monoclinic Ca3B2S6 (C2/c, monoclinic), p-type transport; r2SCAN + spin-orbit coupling; maximum power factor per unit relaxation time (PF/τ) at room temperature: 17 ×10¹⁰ W/(m K² s); maximum power factor per unit relaxation time (PF/τ) at 600 K: 28 ×10¹⁰ W/(m K² s); maximum power factor per unit relaxation time (PF/τ) at 900 K: 37 ×10¹⁰ W/(m K² s)